When BeAg2SiO4 (space group No. 7) is calculated with HSE, the least vertical distance from the electrons' band to the next, near its edge, in HSE06 is 3.37 eV.